First-principles data

Crystal	Space group	Case	Method	Result
TaRuNiCu	#47	(001) in-plane biaxial strain of -0.8%	DFT-r2SCAN	computed E$_g$ 0.00 eV
ordered MgIn$_{0.2}$Ga$_{0.8}$	#123	-	DFT-r2SCAN	indium 5s density of states at the Fermi energy per eV per indium atom 0.10; indium 5p density of states at the Fermi energy per eV per indium atom 0.42; gallium 4s density of states at the Fermi energy per eV per gallium atom 0.11; gallium 4p density of states at the Fermi energy per eV per gallium atom 0.43
antifluorite K2PtCl6	Fm-3m	-	DFT-r2SCAN	non-SOC r2SCAN band gap 1.97 eV
InBiTe$_2$	#15	-	MACE-MPA-0 (machine-learned potential)	softest optical mode frequency at q = 0 (negative if unstable) -70.04 cm^-1
C6H12MnN8O4	P-1	-	r²SCAN+rVV10	electron effective mass along a direction 8° from [01−1] 0.99 m_0; effective mass of conduction electrons along a direction inclined 8° to the reciprocal lattice vector a* 1.8 m_0
filled skutterudite CeFe4P12	-	-	DFT-r2SCAN	modulus of rigidity 145 GPa; modulus of elasticity 339 GPa
Ga$_7$P$_3$Bi$_3$Sb	#160	-	DFT-r2SCAN	D(E) averaged from about 0.4 eV below to about 0.4 eV above E$_F$ 0.091 states/eV per atom
RbLiTeI6	P312	-	r²SCAN shifted to the HSE06 gap+SOC	computed offset of the absorption onset above the band gap 0.01 eV; direct absorption onset at α = 10 μm⁻¹ 2.25 eV; absorption coefficient at 589 nm from direct transitions 0.00 per μm; limiting efficiency of a 0.5-micrometre-thick solar cell based on the direct absorption spectrum 20.2 %
La$_4$NiIr$_2$	#12	-	DFT-r2SCAN	volume per atom 28.1 Å3/atom
Tl2CeNp2S6	C2/m	-	r²SCAN+rVV10	mean Bader charge on thallium atoms 0.62 e; mean Bader charge on cerium atoms 1.91 e; mean Bader charge on neptunium atoms 1.92 e; mean Bader charge on sulfur atoms -1.17 e
ordered Mg$_{0.4}$Cd$_{0.6}$S$_{0.2}$Te$_{0.8}$	#8	Sb$_{\mathrm{Mg}}$ center, site fraction 1/6	DFT-PBEsol	net spin magnetic moment per cell 0.998 Bohr magnetons; largest on-site spin moment 0.247 Bohr magnetons
ScMgPtIn	F-43m	-	DFT-HSE06	net magnetic moment μ 0.00 Bohr magnetons per atom
CaPt$_2$	#194	-	DFT-r2SCAN	ΔE$_f$ -0.96 eV per atom
Sr$_2$Pt$_3$Ga$_5$	#72	-	DFT-r2SCAN	electric field gradient (EFG) V$_{zz}$ at strontium nuclei 1.39 ×10²¹ V/m²; (V$_{xx}$ − V$_{yy}$)/V$_{zz}$ at the Sr site 0.03; absolute value of the nuclear quadrupole coupling constant of strontium 10.3 MHz; highest ν$_{NQR}$(Sr) 1.71 MHz
Ba$_2$HfO$_4$	#139	O$_{\mathrm{i}}$ center, defect formation energy minimized over growth conditions	r²SCAN with HSE06 band edges	formation energy with the Fermi level at midgap 1.57 eV
SrGa$_2$B$_2$O$_7$	#63	-	DFT-r2SCAN	electron polaron coupling constant α 2.56; conduction-band polaron binding energy 137 meV; electron polaron effective mass 0.73 m_0; hole Fröhlich coupling constant 7.90; average energy of the polar longitudinal-optic modes 51 meV
NbRu$_5$	#189	-	WC	volume per atom 14.1 Å3/atom
HfCu2	P6/mmm	-	PET-OMat-S (machine-learned potential)	softest optical mode frequency at q = 0 (negative if unstable) 112.7 cm^-1
Fm-3m PbSe(100) on Fm-3m RbCl(100)	-	-	r²SCAN+rVV10 with HSE06 band edges	hole barrier from PbSe into RbCl 3.02 eV
Zn$_3$(AsO$_4$)$_2$·8H$_2$O	#12	for T = 300 K	r²SCAN+rVV10	cubic anharmonic force as a percentage of the harmonic force at classical thermal displacements 18
La4MgAgPb2	P4/mmm	1 + 1 superlattice	AM05	ΔE$_f$ -0.41 eV per atom
bilayer with PtTeS on top of MoS$_2$	-	-	HSE06 with r²SCAN's spin-orbit shift	computed band gap of MoS$_2$ 2.074 eV; computed band gap of PtTeS 1.230 eV
chromium dinitride (CrN$_2$)	#187	holes	HSE06+SOC	(S²σ/τ)_max at T = 300 K 4.4 ×10¹⁰ W/(m K² s); (S²σ/τ)_max at T = 600 K 14 ×10¹⁰ W/(m K² s); (S²σ/τ)_max at T = 900 K 29 ×10¹⁰ W/(m K² s)
C$_{14}$H$_{12}$O$_4$S$_8$	#2	-	r²SCAN+rVV10	C–H nearest-neighbor distance 1.09 Å; first-neighbor distance r(C–C) 1.35 Å; C–O nearest-neighbor distance 1.40 Å; C–S nearest-neighbor distance 1.73 Å